{"formula": "CaZrP2O8", "sg": "C2/m", "xc": "rMS-RPBEl", "conventional cell volume (24 atoms) [Å³]": 335.1}
{"formula": "Na2Ba3Pd", "sg": "Cmmm", "xc": "DFT (r2SCAN)", "unit cell volume [Å³]": 573.4, "number of atoms in the cell": 12}
{"formula": "CsKAgSb", "sg": "P21/m", "xc": "rev-vdW-DF2", "cell volume V (Z = 2) [Å³]": 303.5, "volume per atom [Å³]": 37.94}
{"formula": "YTi5Al4", "sg": "P4/mmm", "xc": "PET-OMat-S (machine-learned potential)", "unit-cell volume [Å³]": 176.0, "number of atoms in the cell": 10}
{"formula": "Ni3CuSi2", "sg": "P6/mmm", "xc": "DFT (PBEsol)", "unit cell volume (6 atoms) [Å³]": 75.60}
{"formula": "SnTiF6", "sg": "Fm-3m", "xc": "DFT (r2SCAN)", "unit-cell volume [Å³]": 619.5, "number of atoms in the cell": 32, "volume per atom [Å³]": 19.36}
{"formula": "Li2CoSi2N5", "sg": "Cmc2_1", "xc": "DFT (r2SCAN)", "unit cell volume [Å³]": 397.2, "number of atoms in the cell": 40, "volume per atom [Å³]": 9.930}
{"formula": "ScInN2", "sg": "P4/mmm", "xc": "LAK", "unit cell volume [Å³]": 49.51, "number of formula units Z": 1}
{"formula": "CrFe5Al2", "sg": "I4/mmm", "xc": "DFT (r2SCAN)", "remark": "doubtful: it relaxed to a cell whose proportions differ from the given one's by over 8%", "cell volume [Å³]": 196.3, "number of formula units Z": 2, "volume per atom [Å³]": 12.27}
{"formula": "Mg4P2Te", "sg": "R-3m", "xc": "r2SCAN+rVV10", "cell volume (hexagonal axes) [Å³]": 535.7, "number of atoms in the cell": 21, "volume per atom [Å³]": 25.51}
{"formula": "MgIrRuCoC", "sg": "Pmmm", "xc": "hybrid DFT (HSE06)", "unit cell volume (5 atoms) [Å³]": 60.33, "volume per atom [Å³]": 12.07}
{"formula": "MoCoSi", "sg": "F-43m", "xc": "PET-OMat-S (machine-learned potential)", "volume of the unit cell [Å³]": 170.6, "number of formula units Z": 4, "volume per atom [Å³]": 14.21}
{"formula": "Ca2V2Ni11Pd", "sg": "I4/mmm", "xc": "DFT (r2SCAN)", "unit-cell volume [Å³]": 403.0, "number of atoms in the cell": 32}
{"formula": "Pb5STe4", "sg": "I4/mmm", "xc": "DFT (PBE)", "cell volume V (20 atoms) [Å³]": 677.7}
{"formula": "RuCoAl2", "sg": "I4/mmm", "xc": "DFT (PBEsol)", "unit-cell volume (Z = 4) [Å³]": 196.6, "volume per atom [Å³]": 12.29}
{"formula": "Li2HgSiO4", "sg": "I-42m", "xc": "DFT (r2SCAN)", "conventional cell volume [Å³]": 177.1, "number of atoms in the cell": 16}
{"formula": "KCuCrN2", "sg": "P-4m2", "xc": "DFT (PBEsol)", "volume of the unit cell [Å³]": 74.29, "number of formula units Z": 1, "volume per atom [Å³]": 14.86}
{"formula": "Ba7Ru4O15Br2", "sg": "R-3m", "xc": "DFT (r2SCAN)", "volume of the conventional unit cell (hexagonal axes, 84 atoms) [Å³]": 1551}
{"formula": "Cs2Te3", "sg": "Cmc21", "xc": "DFT (PBEsol)", "unit cell volume (Z = 4) [Å³]": 851.9}
{"formula": "PbIBr", "sg": "Pca2_1", "xc": "HSE06+D3", "unit cell volume (12 atoms) [Å³]": 413.0}
{"formula": "Pb2ZrSnO6", "sg": "Cm", "xc": "MACE-MPA-0 (machine-learned potential)", "volume of the unit cell [Å³]": 296.3, "number of atoms in the cell": 20, "volume per atom [Å³]": 14.81}
{"formula": "Al2AsSb", "sg": "P3m1", "xc": "PET-MAD-S 1.6 (machine-learned potential)", "unit cell volume (4 atoms) [Å³]": 104.8}
{"formula": "ScRuPtSn", "sg": "I-4m2", "xc": "PET-OMat-S (machine-learned potential)", "unit-cell volume (8 atoms) [Å³]": 137.0}
{"formula": "MnFe3S4", "sg": "P-43m", "xc": "DFT (r2SCAN)", "unit-cell volume [Å³]": 158.9, "number of atoms in the cell": 8, "volume per atom [Å³]": 19.86}